Within HSE06, a configurationally random alloy of Hf0.63Zr0.37Se2 (P-3m1) is found to have a calculated band gap including spin-orbit coupling of 0.90 eV, a smallest vertical energy gap at the Brillouin-zone points calculated of 2.04 eV and a calculated band gap bowing parameter of 0.09 eV. Ta2Ru5GaB2 (P4/mbm) was studied in r2SCAN, where its calculated band gap including spin-orbit coupling equals 0.00 eV. WMoPt3 (C2/m) was studied in r2SCAN, where its calculated band gap including spin-orbit coupling equals 0.00 eV. Within HSE06, Mg17AlTe18 (P2/m) is found to have a calculated band gap including spin-orbit coupling of 2.74 eV. Within r2SCAN, Mn2Rh3Ir2 (C2/m) is found to have a calculated band gap including spin-orbit coupling of 0.00 eV. Hf6Co7Ga16 (Fm-3m) was studied in r2SCAN, where its calculated band gap including spin-orbit coupling equals 0.00 eV. Within HSE06, ScPtAs (F-43m) is found to have a calculated band gap including spin-orbit coupling of 0.00 eV. Within r2SCAN, MgRhPtIn (F-43m) is found to have a calculated band gap including spin-orbit coupling of 0.00 eV. Y2Au3Al4Si2 (Cmmm) was studied in r2SCAN, where its calculated band gap including spin-orbit coupling equals 0.00 eV.